When MnIrSn (space group No. 216) is calculated with r²SCAN+D3, the volume of the conventional unit cell is 228.2 Å³, the number of formula units Z is 4 and the volume per atom is 19.02 Å³. We ran LAK on cubic Rb$_{2}$PtI$_{6}$ and found that its unit cell volume is 1491 Å³ and its number of formula units Z is 4. When YAg (space group Cmcm) is calculated with optB88-vdW, the unit cell volume is 197.9 Å³ and the number of atoms in the cell is 8. We ran DFT-PBEsol on LiMgGaO$_{3}$ (space group No. 44) and found that its unit cell volume is 106.5 Å³ and its number of formula units Z is 2. When HfScAl (space group No. 194) is calculated with DFT-r2SCAN, the unit cell volume (6 atoms) is 122.0 Å³ and the volume per atom is 20.34 Å³. When LaIr$_{3}$Si$_{2}$ (space group No. 191) is calculated with PET-MAD-S 1.6 (machine-learned potential), the volume of the unit cell (Z = 1) is 101.2 Å³. We ran DFT (LDA) on cubic ZrN and found that its unit cell volume (Z = 4) is 92.66 Å³. When Ti3NbSb2 (space group P-4m2) is calculated with DFT-PBEsol, the cell volume V is 111.0 Å³ and the number of formula units Z is 1. We ran DFT-r2SCAN on GdAg$_{2}$Cd$_{4}$ (space group No. 139) and found that its volume of the unit cell is 296.2 Å³ and its number of atoms in the cell is 14. When Na$_{4}$Au$_{3}$ (space group No. 191) is calculated with DFT-r2SCAN, the unit-cell volume (Z = 1) is 152.0 Å³ and the volume per atom is 21.72 Å³. When BAlN$_{2}$ (space group No. 5) is calculated with DFT-PBEsol, the cell volume is 213.5 Å³ and the number of formula units Z is 6. We ran DFT-r2SCAN on Cs3LiGe4 (space group Pnma) and found that its unit cell volume is 1142 Å³ and its number of atoms in the cell is 32.